Formula; Space group; Theory; Result
Pd4Pt4Al; I4/mmm; r²SCAN; "volume of the unit cell (18 atoms) 267.8 Å³; volume per atom 14.88 Å³"
trigonal Ba2MgSn6; P-3m1; MACE-MPA-0 (machine-learned potential); "cell volume V 276.1 Å³; number of formula units Z 1"
orthorhombic NbNiP; Pnma; r²SCAN+rVV10; "volume of the unit cell 153.4 Å³; number of atoms in the cell 12; volume per atom 12.78 Å³"
orthorhombic YBiThO6; Imm2; r²SCAN; "volume of the unit cell 240.3 Å³; number of formula units Z 2; volume per atom 13.35 Å³"
orthorhombic K2AuBi; Cmcm; r²SCAN+rVV10; "unit cell volume 548.0 Å³; number of formula units Z 4"
trigonal SnPt2S6; P-3m1; r²SCAN+rVV10; "conventional cell volume 181.3 Å³; number of atoms in the cell 9"
tetragonal BaCoSn3; I4mm; GGA-PBEsol; "unit-cell volume 245.0 Å³; number of formula units Z 2"
orthorhombic magnesium metatitanate (MgTiO3); Cmcm; r²SCAN; unit-cell volume (Z = 4) 193.0 Å³
monoclinic FeRuGa; Pm; r²SCAN; "unit-cell volume (Z = 2) 80.45 Å³; volume per atom 13.41 Å³"
monoclinic Ag2Li2TiS4; Cm; PET-OMat-S (machine-learned potential); "volume of the unit cell 775.6 Å³; number of formula units Z 4; volume per atom 21.54 Å³"
monoclinic TiRhCu; C2/c; r²SCAN+D3(BJ)-ATM; unit-cell volume (Z = 4) 164.6 Å³
trigonal Ca2RuZn6; P-3m1; r²SCAN; cell volume (9 atoms) 161.3 Å³
orthorhombic Sr2CuS2O; Immm; GGA-PBEsol; volume of the unit cell (12 atoms) 237.1 Å³
La3Ru2Sn3; C2/m; MS-B86bl; unit cell volume (Z = 2) 411.9 Å³
rhombohedral BaHfP2; R-3m; SevenNet-0 (machine-learned potential); "volume of the conventional unit cell (hexagonal axes) 304.4 Å³; number of atoms in the cell 12; volume per atom 25.37 Å³"
cubic NaScOsH6; F-43m; HSE; conventional cell volume (36 atoms) 308.3 Å³